{"compound": "Co5LaSr4O15", "space_group": "C2", "method": "r²SCAN+U", "volumetric mass density [g cm⁻³]": 5.94}
{"compound": "Ag2Be2SnS5", "space_group": "P21/c", "method": "r²SCAN+rVV10", "volumetric mass density [g cm⁻³]": 4.39, "E_hull (compound itself excluded from the hull) [meV atom⁻¹]": 69, "atomization energy per atom [eV atom⁻¹]": 3.92}
{"compound": "Mn4TiZr", "space_group": "F-43m", "method": "GGA-PBEsol", "volumetric mass density [g cm⁻³]": 7.60, "E_hull (compound itself excluded from the hull) [meV atom⁻¹]": 23, "Fermi-level density of states [per eV per atom]": 1.03}
{"compound": "Cr3Nb3N", "space_group": "Fd-3m", "method": "r²SCAN", "volumetric mass density [g cm⁻³]": 7.92, "E_hull (compound itself excluded from the hull) [meV atom⁻¹]": 107, "atomization energy per atom [eV atom⁻¹]": 5.28, "Fermi-level density of states [per eV per atom]": 0.69}
{"compound": "HgCd3Se3Te", "space_group": "P3m1", "method": "r²SCAN", "volumetric mass density [g cm⁻³]": 6.141, "mean distance to the closest neighbouring atom [Å]": 2.686, "a [Å]": 4.421, "lattice constant c [Å]": 14.42, "⟨dNN⟩ (Hg site, 4-fold coordination) [Å]": 2.759}
{"compound": "Gd2SnI2", "space_group": "P-3m1", "method": "r²SCAN+rVV10", "volumetric mass density [g cm⁻³]": 6.34, "E_hull (compound itself excluded from the hull) [meV atom⁻¹]": -10, "atomization energy per atom [eV atom⁻¹]": 4.27}
{"compound": "zirconium monoboride", "space_group": "Pnma", "method": "r²SCAN", "volumetric mass density [g cm⁻³]": 6.234, "mean distance to the closest neighbouring atom [Å]": 2.207, "a [Å]": 6.624, "lattice parameter b [Å]": 3.253, "lattice constant c [Å]": 5.044, "⟨dNN⟩ (Zr site, 7-fold coordination) [Å]": 2.600, "experimental value": "ZrB (NaCl type, Fm-3m): density 6.7 g/cm³ (from X-rays)"}
{"compound": "La3Ni2Si7", "space_group": "Cmmm", "method": "r²SCAN", "volumetric mass density [g cm⁻³]": 5.43}
{"compound": "AlAg2", "space_group": "Fm-3m", "method": "r²SCAN", "volumetric mass density [g cm⁻³]": 7.096, "mean distance to the closest neighbouring atom [Å]": 2.642, "a [Å]": 6.102, "⟨dNN⟩ (Ag site, 4-fold coordination) [Å]": 2.642, "experimental value": "AlAg2 (Mg type (hP2), P63/mmc): density 8.12 g/cm³"}
{"compound": "fergusonite lanthanum niobate", "method": "GGA-PBEsol", "volumetric mass density [g cm⁻³]": 6.03, "E_hull (compound itself excluded from the hull) [meV atom⁻¹]": -71, "experimental value": "density 5.906 g/cm³ (monoclinic, powder, X-ray density, XRD unit cell)"}
{"compound": "a-La0.8Si0.2O0.938N0.441", "method": "r²SCAN+rVV10", "remark": "a learned potential made the glass", "gravimetric density [g cm⁻³]": 5.829, "Young modulus [GPa]": 76.678, "average number of nearest neighbors per cation": 5.842, "average bond length [Å]": 2.392, "ΔEf [eV atom⁻¹]": -2.861}
{"compound": "Ni5As4Te2", "space_group": "P-3m1", "method": "r²SCAN", "volumetric mass density [g cm⁻³]": 7.43, "E_hull (compound itself excluded from the hull) [meV atom⁻¹]": 13, "atomization energy per atom [eV atom⁻¹]": 3.84, "Fermi-level density of states [per eV per atom]": 0.58}
{"compound": "VTl2F4", "space_group": "I4/mmm", "method": "r²SCAN+U", "volumetric mass density [g cm⁻³]": 7.42, "E_hull (compound itself excluded from the hull) [meV atom⁻¹]": 31}
{"compound": "Re3TaS4Te4", "space_group": "Pm", "method": "r²SCAN+D3(BJ)", "volumetric mass density [g cm⁻³]": 8.745, "mean distance to the closest neighbouring atom [Å]": 2.495, "a [Å]": 5.854, "lattice parameter b [Å]": 3.276, "lattice constant c [Å]": 13.65, "interaxial angle β in the conventional cell [deg]": 91.94}
{"compound": "CuSc2Ge", "space_group": "Amm2", "method": "r²SCAN", "volumetric mass density [g cm⁻³]": 5.03, "E_hull (compound itself excluded from the hull) [meV atom⁻¹]": 68, "atomization energy per atom [eV atom⁻¹]": 4.57, "Fermi-level density of states [per eV per atom]": 0.45}
{"compound": "SnHfSc", "space_group": "P4/nmm", "method": "r²SCAN", "volumetric mass density [g cm⁻³]": 8.12, "E_hull (compound itself excluded from the hull) [meV atom⁻¹]": 6, "atomization energy per atom [eV atom⁻¹]": 5.11, "Fermi-level density of states [per eV per atom]": 0.52}